First-principles data

Zn3LuCsSe5 in R3m by r²SCAN+rVV10 → volume of the unit cell (hexagonal axes, Z = 3) 768.6 Å³
RuMnF6 in R-3 by r²SCAN+U → unit cell volume (hexagonal axes, Z = 3) 318.0 Å³
Zn2SSe in P3m1 by PBEsol+D3(BJ) → unit cell volume 241.6 Å³, number of formula units Z 3
Ni5GeSi in P4/mmm by PET-OMat-S (machine-learned potential) → unit cell volume 82.55 Å³, number of atoms in the cell 7, volume per atom 11.79 Å³
Co2Ag3Al3 in P4/mmm by LDA → unit cell volume (Z = 1) 108.4 Å³
Ni2MnRb4O6 in C2/m by PBE+U → unit cell volume 515.6 Å³, number of formula units Z 2
PtPb in P63/mmc by r2SCAN → cell volume V (4 atoms) 89.28 Å³, volume per atom 22.32 Å³
Ca4LiB3N6 in Im-3m by PBE → volume of the conventional unit cell (Z = 2) 361.8 Å³, volume per atom 12.92 Å³
AlScIn2N4 in P2/m by r2SCAN → cell volume 90.47 Å³, number of formula units Z 1
Zn6MgSc5 in Immm by r2SCAN → cell volume V (Z = 2) 437.3 Å³
Ni3Co4 in Immm by r2SCAN → cell volume 149.0 Å³, number of formula units Z 2
TiNbCN in R3m by revPBE → unit cell volume (hexagonal axes, 12 atoms) 128.1 Å³
Na3LiB4C4 in P-6m2 by SCAN+rVV10 → conventional cell volume 108.3 Å³, number of atoms in the cell 12, volume per atom 9.021 Å³
Sn2Cs2PSb in P3m1 by SOGGA11 → unit cell volume (6 atoms) 242.9 Å³, volume per atom 40.48 Å³
Ni2PdSc3 in P4/mmm by r2SCAN → cell volume V 98.05 Å³, number of atoms in the cell 6
Ga5Co3La8O24 in R-3 by r²SCAN+U → conventional cell volume (hexagonal axes, Z = 3) 1376 Å³, volume per atom 11.47 Å³
CrFeCo2 in I-4m2 by MACE-MPA-0 (machine-learned potential) → cell volume 87.41 Å³, number of atoms in the cell 8
MoSnGe2 in Pmc21 by HSE06 → conventional cell volume (Z = 2) 161.0 Å³
paraelectric SbSI in Pnma by r2SCAN → unit cell volume (12 atoms) 383.6 Å³
Cu3IrTi4 in P4/mmm by MACE-MPA-0 (machine-learned potential) → unit cell volume 117.1 Å³, number of atoms in the cell 8, volume per atom 14.63 Å³
HgZn2MgSe4 in C2 by HSE06 → unit cell volume 405.7 Å³, number of formula units Z 2
Al3CuIr4 in Pmmm by vdW-DF-cx → conventional cell volume 107.2 Å³, number of atoms in the cell 8, volume per atom 13.39 Å³
LiNa5Cl4Br2 in C2 by PET-MAD-S 1.6 (machine-learned potential) → unit-cell volume (24 atoms) 542.4 Å³
Ti2Mn2Rh2GeSi in P-4m2 by r2SCAN → cell volume V 102.6 Å³, number of atoms in the cell 8
AlNiCoNb in F-43m by r2SCAN → cell volume (16 atoms) 211.9 Å³
RuKO3 in R-3 by HSE06 → unit cell volume (hexagonal axes, Z = 6) 435.9 Å³
AlTi2N3 in C2/m by PBE → volume of the conventional unit cell (Z = 4) 223.0 Å³
TiZr2HfO8 in I-42m by PBE → volume of the unit cell 270.2 Å³, number of formula units Z 2
MnP-type PdGe by r2SCAN → volume of the conventional unit cell 129.2 Å³, number of atoms in the cell 8
Bi2Nb5 in I4/mmm by r2SCAN → volume of the unit cell 310.2 Å³, number of formula units Z 2
Ti2CsF9 in P4/mmm by r2SCAN → volume of the conventional unit cell (Z = 2) 498.0 Å³, volume per atom 20.75 Å³
SnCs2O2 in P212121 by r²SCAN+rVV10 → unit-cell volume (Z = 4) 535.2 Å³